DFT results

## amorphous Al41Si26Mg19Sr14 oxide
r²SCAN+rVV10 results
remark: a learned potential made the glass
mean Born effective charge of aluminum: 2.60 e
mean Born effective charge of magnesium: 2.01 e
mean Born effective charge of oxygen: -1.76 e
mean Born effective charge of silicon: 2.98 e
mean Born effective charge of strontium: 2.43 e